First-principles data

La4Ga2Sn5 [C2/m, #12], spin-orbit: if heavy
functional: Eliashberg theory (on r²SCAN's linear response, with PBEsol's spin-orbit correction)
superconducting transition temperature from isotropic Eliashberg theory: 1.7 K
superconducting transition temperature from anisotropic Eliashberg theory in r2SCAN, including any correction for spin-orbit coupling: 1.8 K
electron-phonon interaction constant λ: 0.67
α²F-weighted log-average phonon energy from r2SCAN, including any correction for SOC: 7.3 meV
Sommerfeld constant from r2SCAN with any spin-orbit coupling correction included: 19.67 mJ/(mol K²)
London magnetic penetration depth of the defect-free crystal (r2SCAN plus any SOC correction): 94 nm

Zr2Nb7Pb [R-3m, #166]
functional: isotropic Eliashberg theory in r²SCAN
superconducting transition temperature from isotropic Eliashberg theory: 9.1 K

La3Ni2B2N3 [I4/mmm, #139]
functional: isotropic Eliashberg theory in PBEsol
superconducting transition temperature from isotropic Eliashberg theory: 1.0 K
experiment: superconducting temperature = 14 K

YPdAu2 [P4/mmm], spin-orbit: if heavy
functional: Eliashberg theory (on r²SCAN's linear response, with PBEsol's spin-orbit correction)
superconducting transition temperature from isotropic Eliashberg theory: 1.3 K
superconducting transition temperature from anisotropic Eliashberg theory in r2SCAN, including any correction for spin-orbit coupling: 1.4 K
electron-phonon interaction constant λ: 0.74
α²F-weighted log-average phonon energy from r2SCAN, including any correction for SOC: 4.1 meV
Sommerfeld constant from r2SCAN with any spin-orbit coupling correction included: 8.41 mJ/(mol K²)
London magnetic penetration depth of the defect-free crystal (r2SCAN plus any SOC correction): 48 nm

Sc8ZrN6 [R-3, #148]
functional: isotropic Eliashberg theory in r²SCAN
superconducting transition temperature from isotropic Eliashberg theory: 0.0 K